Computed values

At the GFN1-xTB (tight binding) level, Sb substituting for Ge (next to 4 Ge) in Ge3Si (R3m) (1 in 48) shows a calculated energy of the lowest unoccupied state relative to the highest occupied state of 0.000 eV. According to r2SCAN+D3(BJ)-ATM, Ga substituting for Ti in ZrTiS4 (P-3m1) (1 in 4) has a calculated energy of the lowest unoccupied state relative to the highest occupied state of 0.000 eV. According to HSE06 hybrid DFT, the Pb_In defect in InCdScO4 (R3m, #160) (1 in 4) has a calculated energy of the lowest unoccupied state relative to the highest occupied state of 0.000 eV. According to PBEsol0, ε-CoSi has a calculated energy of the lowest unoccupied state relative to the highest occupied state of 0.000 eV.